DFT results

At the r2SCAN level, rhombohedral Ti2AgAl3 (R-3m) shows a formation energy of -0.32 eV per atom.
According to r2SCAN, orthorhombic MgIrGa4 (Pmma) has a formation energy of -0.33 eV per atom.
According to r2SCAN, rhombohedral KZnGa3P4 (R3m) has a formation energy of -0.51 eV per atom.
According to r2SCAN, orthorhombic Ag2HgSiO4 (Fmm2) has a formation energy of -1.22 eV per atom.
According to r2SCAN, tetragonal Sc5In2Si (I4/mcm) has a formation energy of -0.57 eV per atom.
At the PBEsol level, Ca2LaPO6 (P21/c) shows a formation energy of -2.86 eV per atom.
According to r2SCAN, orthorhombic LaPtGa2Al (Imm2) has a formation energy of -0.95 eV per atom.
At the HSE06 level, rhombohedral Al4Si4C7 (R-3m) shows a formation energy of -0.15 eV per atom.
At the r2SCAN level, hexagonal ScAgGe (P-6m2) shows a formation energy of -0.48 eV per atom.
At the r2SCAN level, CaGe2Bi2 (P-3) shows a formation energy of -0.30 eV per atom.
At the r2SCAN+SOC level, rhombohedral Hg4SiGe3 (R3m) shows a formation energy of 0.28 eV per atom.
At the rVV10 level, cubic Fe7Ru (Fm-3m) (remark: doubtful: it includes the strain energy of another functional's geometry) shows a formation energy of 0.20 eV per atom.